According to r²SCAN+rVV10, Rb4P21I (space group Cmcm) has a largest Brillouin scattering figure of merit n⁷p²/ρv of 1965 10⁻⁹ m² s/kg, an orientation-averaged dn/dp of 81.95 10⁻³ per GPa, a max. stress optical coefficient (SOC) of 47.75 per TPa and a maximum acousto-optic figure of merit M2 for longitudinal waves of 286.3 10⁻¹⁵ s³/kg.
According to r²SCAN+rVV10, K2NaInP2 (space group Ibam) has a largest Brillouin scattering figure of merit n⁷p²/ρv of 83.3 10⁻⁹ m² s/kg, an orientation-averaged dn/dp of -7.71 10⁻³ per GPa, a max. stress optical coefficient (SOC) of 26.15 per TPa and a maximum acousto-optic figure of merit M2 for longitudinal waves of 20.15 10⁻¹⁵ s³/kg.
According to r²SCAN+rVV10, KLuSe2 (space group R-3m) has a largest Brillouin scattering figure of merit n⁷p²/ρv of 277.6 10⁻⁹ m² s/kg, an orientation-averaged dn/dp of 14.24 10⁻³ per GPa, a max. stress optical coefficient (SOC) of 9.3 per TPa and a maximum acousto-optic figure of merit M2 for longitudinal waves of 9.05 10⁻¹⁵ s³/kg.
At the r²SCAN+rVV10 level, SrZnAsF (space group P4/nmm) shows a largest Brillouin scattering figure of merit n⁷p²/ρv of 111 10⁻⁹ m² s/kg, an orientation-averaged dn/dp of -2.80 10⁻³ per GPa, a max. stress optical coefficient (SOC) of 29.1 per TPa and a maximum acousto-optic figure of merit M2 for longitudinal waves of 20.77 10⁻¹⁵ s³/kg.
According to r²SCAN+rVV10, Tl2(OH)Br (space group P2_1/m) has a largest Brillouin scattering figure of merit n⁷p²/ρv of 2914.4 10⁻⁹ m² s/kg, an orientation-averaged dn/dp of 73.67 10⁻³ per GPa, a max. stress optical coefficient (SOC) of 94.9 per TPa and a maximum acousto-optic figure of merit M2 for longitudinal waves of 322.6 10⁻¹⁵ s³/kg.
At the r²SCAN+rVV10 level, MgSi2B12 (space group Pnma) shows a largest Brillouin scattering figure of merit n⁷p²/ρv of 265 10⁻⁹ m² s/kg, an orientation-averaged dn/dp of 0.04 10⁻³ per GPa, a max. stress optical coefficient (SOC) of 5.88 per TPa and a maximum acousto-optic figure of merit M2 for longitudinal waves of 1.27 10⁻¹⁵ s³/kg.
According to r²SCAN+rVV10, Na2Li3AuO4 (space group C2/m) has a largest Brillouin scattering figure of merit n⁷p²/ρv of 55.6 10⁻⁹ m² s/kg, an orientation-averaged dn/dp of 2.77 10⁻³ per GPa, a max. stress optical coefficient (SOC) of 8.1 per TPa and a maximum acousto-optic figure of merit M2 for longitudinal waves of 1.38 10⁻¹⁵ s³/kg.
At the r2SCAN level, Pr3Ga5O12 (space group Pm) shows a largest Brillouin scattering figure of merit n⁷p²/ρv of 11.7 10⁻⁹ m² s/kg, an orientation-averaged dn/dp of 0.29 10⁻³ per GPa, a max. stress optical coefficient (SOC) of 3.21 per TPa and a maximum acousto-optic figure of merit M2 for longitudinal waves of 0.69 10⁻¹⁵ s³/kg.